When Rb$_4$CdNp$_3$O$_{12}$ (space group Im-3m) is calculated with r²SCAN+U, the absolute value of the spin moment μ$_S$ at the Np site (SOC included) is 0.93 Bohr magnetons.
We ran r²SCAN+rVV10 on orthorhombic strontium uranium selenide Sr₂USe₄ (space group Pbam) and found that its absolute value of the spin moment μ$_S$ at the U site (SOC included) is 1.88 Bohr magnetons.
We ran r²SCAN+rVV10 on Fr$_2$NaYbCl$_6$ (space group Fm-3m) and found that its absolute value of the spin moment μ$_S$ at the Yb site (SOC included) is 0.82 Bohr magnetons.
When tetragonal cesium rubidium uranium fluoride CsRb₂UF₈ (space group I4̄m2) is calculated with r²SCAN+U, the absolute value of the spin moment μ$_S$ at the U site (SOC included) is 0.80 Bohr magnetons and the spin contribution to the total magnetic moment with SOC is 0.93 μB per formula unit.
When KPbCeCl$_6$ (space group P-31c) is calculated with r²SCAN+U, the absolute value of the spin moment μ$_S$ at the Ce site (SOC included) is 0.98 Bohr magnetons and the spin contribution to the total magnetic moment with SOC is 0.99 μB per formula unit.
When MnPt$_2$Zn$_8$ (space group Immm) is calculated with r2SCAN, the absolute value of the spin moment μ$_S$ at the Mn site (SOC included) is 3.63 Bohr magnetons.
When NpOs$_2$Si$_2$ (space group I4/mmm) is calculated with r2SCAN, the absolute value of the spin moment μ$_S$ at the Np site (SOC included) is 3.39 Bohr magnetons and the spin contribution to the total magnetic moment with SOC is 3.49 μB per formula unit.
When FrCoBr$_3$ (space group P6$_3$/mmc) is calculated with r²SCAN+U+rVV10, the absolute value of the spin moment μ$_S$ at the Co site (SOC included) is 2.66 Bohr magnetons.
We ran r2SCAN on Ce$_3$PuO$_8$ (space group R-3m) and found that its absolute value of the spin moment μ$_S$ at the Pu site (SOC included) is 3.44 Bohr magnetons.
When MoOI$_2$ (space group C2/m) is calculated with r²SCAN+U+rVV10, the absolute value of the spin moment μ$_S$ at the Mo site (SOC included) is 1.13 Bohr magnetons and the absolute value of the spin moment μ$_S$ at the O site (SOC included) is 0.20 Bohr magnetons.
When HfV2Pd9 (space group I4/mmm) is calculated with r2SCAN, the absolute value of the spin moment μ$_S$ at the V site (SOC included) is 1.63 Bohr magnetons.
When anti-Th3P4-type Gd$_4$Sb$_3$ is calculated with r²SCAN+rVV10, the absolute value of the spin moment μ$_S$ at the Gd site (SOC included) is 7.34 Bohr magnetons and the spin contribution to the total magnetic moment with SOC is 30.88 μB per formula unit.
When Ra$_2$YbNbO$_6$ (space group Fm-3m) is calculated with r2SCAN, the absolute value of the spin moment μ$_S$ at the Yb site (SOC included) is 0.86 Bohr magnetons and the spin contribution to the total magnetic moment with SOC is 0.91 μB per formula unit.
When K$_2$Ac$_2$RhO$_7$ (space group R-3c) is calculated with r2SCAN, the absolute value of the spin moment μ$_S$ at the Rh site (SOC included) is 1.21 Bohr magnetons.
When TiH$_2$I$_3$ (space group P6$_3$/mmc) is calculated with r²SCAN+U+rVV10, the absolute value of the spin moment μ$_S$ at the Ti site (SOC included) is 0.90 Bohr magnetons.
When HfCo$_6$Al$_5$ (space group Cmmm) is calculated with r2SCAN, the absolute value of the spin moment μ$_S$ at the Co site (SOC included) is 0.79 Bohr magnetons.
When CmPN$_2$ (space group C2/c) is calculated with r2SCAN, the abs(m$_s$) on Cm (SOC) is 6.27 Bohr magnetons.
We ran r2SCAN on Li$_2$Mg$_3$PuO$_6$ (space group C2/m) and found that its absolute value of the spin moment μ$_S$ at the Pu site (SOC included) is 3.36 Bohr magnetons and its spin contribution to the total magnetic moment with SOC is 3.85 μB per formula unit.
When SrEuAu$_2$Sb$_2$ (space group P-3m1) is calculated with r²SCAN+rVV10, the absolute value of the spin moment μ$_S$ at the Eu site (SOC included) is 6.84 Bohr magnetons and the spin contribution to the total magnetic moment with SOC is 6.96 μB per formula unit.
We ran r²SCAN+rVV10 on Cs$_2$Y$_2$PuS$_6$ (space group C2/m) and found that its absolute value of the spin moment μ$_S$ at the Pu site (SOC included) is 3.78 Bohr magnetons.
When Hf$_4$MnRu$_5$ (space group P4/mmm) is calculated with r2SCAN, the absolute value of the spin moment μ$_S$ at the Mn site (SOC included) is 3.88 Bohr magnetons.
When Ba$_2$SrNp$_3$N$_8$ (space group R3m) is calculated with r2SCAN, the absolute value of the spin moment μ$_S$ at the Np site (SOC included) is 1.00 Bohr magnetons and the spin contribution to the total magnetic moment with SOC is 0.92 μB per formula unit.
We ran r²SCAN+U on K2TlNpCl6 (space group P21/c) and found that its absolute value of the spin moment μ$_S$ at the Np site (SOC included) is 3.57 Bohr magnetons and its spin contribution to the total magnetic moment with SOC is 3.88 μB per formula unit.
When CrN$_6$H$_{18}$I$_7$ (space group C2/m) is calculated with r²SCAN+U+rVV10, the absolute value of the spin moment μ$_S$ at the Cr site (SOC included) is 2.55 Bohr magnetons and the spin contribution to the total magnetic moment with SOC is 3.00 μB per formula unit.
When CsNpI6 (space group R-3m) is calculated with r²SCAN+rVV10, the absolute value of the spin moment μ$_S$ at the Np site (SOC included) is 2.84 Bohr magnetons and the spin contribution to the total magnetic moment with SOC is 2.10 μB per formula unit.
We ran r²SCAN+U on Sr3FeSbO7 (space group I4mm) and found that its absolute value of the spin moment μ$_S$ at the Fe site (SOC included) is 3.86 Bohr magnetons.
We ran r²SCAN+U+rVV10 on CsTl$_2$CuBr$_5$ (space group I422) and found that its absolute value of the spin moment μ$_S$ at the Cu site (SOC included) is 0.39 Bohr magnetons.
When TiFe4Pt (space group F-43m) is calculated with r2SCAN, the absolute value of the spin moment μ$_S$ at the Ti site (SOC included) is 0.99 Bohr magnetons, the absolute value of the spin moment μ$_S$ at the Fe site (SOC included) is 2.67 Bohr magnetons, the absolute value of the spin moment μ$_S$ at the Pt site (SOC included) is 0.36 Bohr magnetons and the spin contribution to the total magnetic moment with SOC is 9.40 μB per formula unit.
When Ag2Ni2SbO6 (space group C2/m) is calculated with r²SCAN+U, the absolute value of the spin moment μ$_S$ at the Ni site (SOC included) is 1.53 Bohr magnetons.
We ran r²SCAN+U+rVV10 on Rb$_2$TlVI$_6$ (space group R-3) and found that its absolute value of the spin moment μ$_S$ at the V site (SOC included) is 2.02 Bohr magnetons.
When HfTi$_2$Nb (space group P4/mmm) is calculated with r2SCAN, the absolute value of the spin moment μ$_S$ at the Ti site (SOC included) is 1.11 Bohr magnetons.
When rhombohedral europium uranium sulfide Eu₃US₆ (space group R3̄) is calculated with r²SCAN+rVV10, the absolute value of the spin moment μ$_S$ at the Eu site (SOC included) is 6.54 Bohr magnetons, the absolute value of the spin moment μ$_S$ at the U site (SOC included) is 1.19 Bohr magnetons and the spin contribution to the total magnetic moment with SOC is 20.86 μB per formula unit.